Computed values

* Pm-3m TbMg(100) on I-4 Cu2ZnSnS4(100): r2SCAN+rVV10 (remark: this method failed a lab check: work of separation) W_sep 3.87 J/m2